According to PBE+U, weberite-type Ag2CoAlF7 has a unit cell volume of 586.1 Å³ and a number of atoms in the cell of 44. At the LDA level, tetragonal zirconium oxide shows a unit cell volume (Z = 2) of 64.12 Å³. According to r2SCAN, the calcium niobium oxide Ca3Nb2O8 (I4_1/a) has a unit cell volume of 1369 Å³ and a number of formula units Z of 8. At the PBEsol level, the copper hafnium arsenide Cu2HfAs2 (P-3m1) shows a unit cell volume (Z = 1) of 82.63 Å³. According to PET-OMat-S (machine-learned potential), In4NP2As (R3m) has a unit cell volume (hexagonal axes) of 587.1 Å³ and a number of formula units Z of 3. According to r2SCAN, the Mn-Ga compound Mn13Ga9 (C2/m) has a unit cell volume (Z = 2) of 649.9 Å³ and a volume per atom of 14.77 Å³. According to r2SCAN, the copper indium gallium oxide Cu2InGaO4 (R-3m) has a unit cell volume (hexagonal axes) of 294.5 Å³ and a number of formula units Z of 3. At the r2SCAN level, the yttrium scandium oxide YSc4O6 (Cmcm) shows a unit cell volume (Z = 4) of 505.1 Å³.